Calculated properties

With r2SCAN+rVV10, we obtain for a film of NaYS2(0001) (R-3m) on BaAgSb(10-10) (P6_3/mmc) a work of separation (WoS) of 0.503 J/m^2, a shortest interfacial contact distance of 2.63 Å and an interfacial dipole of -1.71 eV. Calculations on a film of YCuO2(10-10) (P6_3/mmc) on InN(10-10) (P6_3mc) with r2SCAN+rVV10 yield a work of separation (WoS) of 1.33 J/m^2, a shortest interfacial contact distance of 2.40 Å and an interfacial dipole of 0.131 eV. With r2SCAN+rVV10, we obtain for a film of FeNi3(100) (Pm-3m) on Mo2C(111) (Pbcn) a work of separation (WoS) of 4.25 J/m^2, a shortest interfacial contact distance of 2.16 Å and a work function of FeNi3 minus that of Mo2C of 0.714 eV. Calculations on a film of Na2O(111) (Fm-3m) on BaO(100) (Fm-3m) with r2SCAN+rVV10 yield a work of separation (WoS) of 0.379 J/m^2, a shortest interfacial contact distance of 2.40 Å and an interfacial dipole of -0.341 eV.